Computed values

crystal & space group & case & method & remark & result \\
\hline
hexagonal close-packed platinum & - & - & r2SCAN & - & ε$_{1}$ at 633 nm -20; absorptive part ε$_{2}$ of the complex permittivity for 633 nm light 16 \\
ZrZnInAl & Pmmm & - & r2SCAN & - & V/N 18.3 A^3/atom \\
LaPS & Pnma & - & r²SCAN shifted to the HSE06 gap & - & real part of the refractive index for E ∥ a at 589 nm 3.32; index of refraction for b-polarized light (589 nm) 3.56; refractive index n$_{c}$ at 589 nm 3.05 \\
CaRu2GeC & Cmcm & - & r2SCAN & - & G 55.7 GPa; Young's modulus (Y) 149 GPa; ν 0.34; ρ$_{calc}$ 6.90 g/cc; bulk modulus under hydrostatic loading 152 GPa; Ranganathan–Ostoja-Starzewski anisotropy index 0.64 \\
K$_{2}$Au$_{2}$PaTe$_{4}$ & C2/m & - & r²SCAN+rVV10 & - & mean atoms-in-molecules (AIM) charge on K 0.81 e; mean atoms-in-molecules (AIM) charge on Au -0.52 e; mean atoms-in-molecules (AIM) charge on Pa 1.91 e; mean atoms-in-molecules (AIM) charge on Te -0.62 e \\
Sc$_{3}$SeS$_{2}$ & P6$_{3}$mc & spin-orbit: if heavy & phonons alone in r²SCAN, at 300 K & - & phonon-limited electrical resistivity at 300 K 51.62 μΩ-cm; electron MFP at 300 K (r²SCAN, incl. SOC correction if any) 3.3 nm \\
Mo$_{3}$NP & Cmcm & - & MACE-MPA-0 (machine-learned potential) & doubtful: the cell is unstable against strain in DFT & bulk modulus B$_{0}$ 260 GPa \\
Na$_{3}$Cu(NO$_{3}$)(P$_{2}$O$_{7}$)·3H$_{2}$O & P2$_{1}$/m & - & r²SCAN+U & - & H 1s orbital occupancy per atom 0.4; occupied H 1s band center relative to the valence band maximum -6.79 eV; O 2p orbital occupancy per atom 4.9; occupied O 2p band center relative to the valence band maximum -3.16 eV \\
HoPt4 & Cmmm & (151) surface & r2SCAN & - & E$_{vac}$ − E$_{F}$ 4.65 eV \\
tungsten sulfoselenide (WSeS) & P$\bar{6}$m2 & Ho$_{\mathrm{W}}$, site 1a at 0 0 0 & HSE06 & further charges may be stable; 4f levels left out & ε(0/-) − E$_{v}$ 0.09 eV; E$_{c}$ − ε(0/-) 1.09 eV \\
Rh$_{5}$Al & Cmmm & (100) slab, 11.3 Å film & HSE06 & - & E$_{vac}$ − E$_{F}$ 4.89 eV \\
Th$_{2}$Fe$_{3}$Si$_{4}$ & Cmcm & - & r2SCAN & - & heat of formation -0.57 eV atom⁻¹ \\
Cu2Ga2Te3S & C2 & at 600 K & r²SCAN+rVV10 & - & size of cubic forces relative to harmonic forces in per cent for classical thermal motion 30; 100 × τ$_{4ph}$⁻¹/τ$_{total}$⁻¹ for heat-carrying modes 23; percent of lattice heat conduction due to interband phonon tunneling 3 \\
C$_{9}$H$_{21}$Bi & Pc & - & r²SCAN+rVV10 & - & mean atoms-in-molecules (AIM) charge on C -0.09 e; mean atoms-in-molecules (AIM) charge on Bi 0.86 e; mean atoms-in-molecules (AIM) charge on H 0.00 e \\
SrPd2In3 & Cmcm & - & r2SCAN & - & absolute value of eQV_zz/h at the palladium nucleus 59.4 MHz; frequency of the uppermost Pd NQR line 17.7 MHz \\
Ni$_{2}$Mn$_{3}$Sb(PO$_{4}$)$_{6}$ & P1 & - & r²SCAN+U & - & density of states effective mass for electrons 2.1 m_0; conduction-band effective DOS at 300 K 7.7e+19 cm^-3; splitting between the lowest CB and the next like-spin CB 0.47 eV; separation between the spin-up and spin-down conduction band minima 0.03 eV; effective mass of a hole (m*$_{h}$) 3.2 m_0; m$_{h}$* (DOS) 2.1 m_0 \\
Fm-3m RbF(100) on C2/m Al2O3(100) & - & - & r²SCAN+rVV10 & - & ideal work of separation 0.637 J/m^2; shortest interatomic distance across the interface 1.88 angstrom; interface dipole (ID) -2.82 eV \\
CaYMo2O8 & I-4 & - & HSE06 & - & calculated smallest valence-to-conduction band separation at the same k-point 1.62 eV \\
Y$_{2}$SiAt$_{2}$ & R$\bar{3}$m & - & r²SCAN+rVV10 & - & energy above the hull (EAH) 0.0 meV/atom; ρ$_{calc}$ 6.17 g/cc; formation enthalpy with spin-orbit coupling -1.106 eV atom⁻¹; Fermi-level DOS including spin-orbit effects 0.06 per eV per atom \\
PrMoO$_{4}$ & C2/c & - & r²SCAN+U shifted to the HSE06 gap & - & refractive index at 589 nm nearly normal to the bc plane 2.31; refractive index for 589 nm light polarised at an angle of 6° to the b-axis 2.33; refractive index at 589 nm at 4° to the c axis 2.42 \\
Pmn21 TaIrTe4(001) on Pmmn Cu3Sn(021) & - & - & r²SCAN+rVV10 & - & ideal work of separation 0.66 J/m^2; shortest interatomic distance across the interface 2.56 angstrom; work function difference (TaIrTe$_{4}$ minus Cu$_{3}$Sn) 0.11 eV \\
ordered Mg$_{0.2}$Zn$_{0.8}$S$_{0.6}$Se$_{0.4}$ & R3m & +2.4% uniaxial strain along [1-100] & HSE06 & - & calculated band gap 2.52 eV \\
europium thioaluminate (EuAl$_{2}$S$_{4}$) & Fddd & - & HSE06 & - & calculated band gap 2.92 eV \\
LaAgOTe & P4/nmm & holes & HSE06+SOC & - & thermoelectric power at 300 K and a carrier density of 1e+18 cm⁻³ 406 μV K⁻¹; thermoelectric power at 300 K and a carrier density of 1e+19 cm⁻³ 218 μV K⁻¹; thermoelectric power at 300 K and a carrier density of 1e+20 cm⁻³ 86 μV K⁻¹; thermoelectric power at 300 K and a carrier density of 1e+21 cm⁻³ 33 μV K⁻¹ \\